First-principles data

Calculations on positive charge carriers (holes) in PtIn<sub>6</sub>Si<sub>2</sub>O<sub>9</sub> in Fm-3m with r2SCAN + spin-orbit coupling yield a S (300 K, doping 1e+18 cm⁻³) of 738 uV/K, a S (300 K, doping 1e+19 cm⁻³) of 540 uV/K, a S (300 K, doping 1e+20 cm⁻³) of 343 uV/K and a S (300 K, doping 1e+21 cm⁻³) of 153 uV/K. Calculations on electrons in the conduction band of Sr<sub>2</sub>MgSb<sub>2</sub> in Cmc2<sub>1</sub> with r2SCAN + spin-orbit coupling yield a S (300 K, doping 1e+18 cm⁻³) of -384 uV/K, a S (300 K, doping 1e+19 cm⁻³) of -195 uV/K and a S (300 K, doping 1e+20 cm⁻³) of -59 uV/K. With r2SCAN + spin-orbit coupling, we obtain for holes in NaTbSe2 in R-3m a S (300 K, doping 1e+18 cm⁻³) of 463 uV/K, a S (300 K, doping 1e+19 cm⁻³) of 273 uV/K, a S (300 K, doping 1e+20 cm⁻³) of 136 uV/K and a S (300 K, doping 1e+21 cm⁻³) of 46 uV/K. With r2SCAN + spin-orbit coupling, we obtain for electrons in the conduction band of WMoS<sub>4</sub> in Cmm2 (remark: The undoped crystal's own electrons and holes change the coefficient by 10 μV/K or more up to 10¹⁸ per cm³ at 900 K, and the second set's often at heavier doping and lower temperature too. Those values hang on the gap, and on giving electrons and holes the same relaxation time. r2SCAN usually makes a gap too narrow. HSE06 gives these bands a gap of 1.49 eV) a S (300 K, doping 1e+18 cm⁻³) of -538 uV/K, a S (300 K, doping 1e+19 cm⁻³) of -347 uV/K, a S (300 K, doping 1e+20 cm⁻³) of -191 uV/K and a S (300 K, doping 1e+21 cm⁻³) of -77 uV/K. With HSE06 + spin-orbit coupling, we obtain for holes in SrLa2WO7 in P21/c (remark: The holes are so heavy that they may hop rather than move in bands, which the calculation assumes) a S (300 K, doping 1e+18 cm⁻³) of 713 uV/K, a S (300 K, doping 1e+19 cm⁻³) of 515 uV/K, a S (300 K, doping 1e+20 cm⁻³) of 319 uV/K and a S (300 K, doping 1e+21 cm⁻³) of 142 uV/K. With r2SCAN + spin-orbit coupling, we obtain for positive charge carriers (holes) in Sn<sub>2</sub>Sb<sub>2</sub>Te<sub>5</sub> in P-3m1 (remark: The undoped crystal's own electrons and holes change the coefficient by 10 μV/K or more up to 10¹⁹ per cm³ at 300 K, up to 10²⁰ at 600 K and up to 10²⁰ at 900 K, and the second set's often at heavier doping and lower temperature too. Those values hang on the overlap, and on giving electrons and holes the same relaxation time. r2SCAN can close a real gap) a S (300 K, doping 1e+18 cm⁻³) of 78 uV/K, a S (300 K, doping 1e+19 cm⁻³) of 89 uV/K and a S (300 K, doping 1e+20 cm⁻³) of 74 uV/K. With r2SCAN + spin-orbit coupling, we obtain for positive charge carriers (holes) in hexagonal tungsten trioxide in P6/mmm (remark: The undoped crystal's own electrons and holes change the coefficient by 10 μV/K or more up to 10¹⁸ per cm³ at 600 K and up to 10¹⁹ at 900 K, and the second set's often at heavier doping and lower temperature too. Those values, of which some even have their sign reversed, hang on the gap, and on giving electrons and holes the same relaxation time. r2SCAN usually makes a gap too narrow. HSE06 gives these bands a gap of 1.68 eV) a S (300 K, doping 1e+18 cm⁻³) of 722 uV/K, a S (300 K, doping 1e+19 cm⁻³) of 524 uV/K, a S (300 K, doping 1e+20 cm⁻³) of 326 uV/K and a S (300 K, doping 1e+21 cm⁻³) of 133 uV/K. Calculations on electrons in the conduction band of Bi<sub>3</sub>TaO<sub>7</sub> in C222<sub>1</sub> with HSE06 + spin-orbit coupling yield a S (300 K, doping 1e+18 cm⁻³) of -637 uV/K, a S (300 K, doping 1e+19 cm⁻³) of -440 uV/K, a S (300 K, doping 1e+20 cm⁻³) of -250 uV/K and a S (300 K, doping 1e+21 cm⁻³) of -84 uV/K.